Calculations on B₂O₆TlY (R3̄, no. 148) (temperature: 300) with Boltzmann equation in PET-MAD (on a structure that the potential relaxed and DFT didn't) yield a MLIP-BTE mean free path Λ50 at 50% thermal conductivity accumulation at 300 K of 30.3 nm.

With Boltzmann equation in PET-MAD (on a structure that the potential relaxed and DFT didn't), we obtain for RbNa2Cu3P2 (R-3m) (temperature: 300) a MLIP-BTE mean free path Λ50 at 50% thermal conductivity accumulation at 300 K of 13.2 nm.

Calculations on CoO₄Ta (P2/c, no. 13) (temperature: 300) with Boltzmann equation in PET-OMat (on a structure that the potential relaxed and DFT didn't) yield a MLIP-BTE mean free path Λ50 at 50% thermal conductivity accumulation at 300 K of 41.6 nm.

Calculations on NaZnSb (P4/nmm) (temperature: 300) with Boltzmann equation in PET-MAD (on a structure that the potential relaxed and DFT didn't) yield a MLIP-BTE mean free path Λ50 at 50% thermal conductivity accumulation at 300 K of 7.5 nm.

Calculations on BeK₄O₄Zn (I222, no. 23) (temperature: 300) with Boltzmann equation in PET-MAD (on a structure that the potential relaxed and DFT didn't) yield a MLIP-BTE mean free path Λ50 at 50% thermal conductivity accumulation at 300 K of 5.1 nm.

Calculations on β-platinum(IV) oxide (Pnnm, no. 58) (temperature: 300) with Boltzmann equation in PET-OMAD (on a structure that the potential relaxed and DFT didn't) yield a MLIP-BTE mean free path Λ50 at 50% thermal conductivity accumulation at 300 K of 106.0 nm.

Calculations on lanthanum triiodide (Cmcm, no. 63) (temperature: 300) with Boltzmann equation in PET-MAD (on a structure that the potential relaxed and DFT didn't) yield a MLIP-BTE mean free path Λ50 at 50% thermal conductivity accumulation at 300 K of 11.2 nm.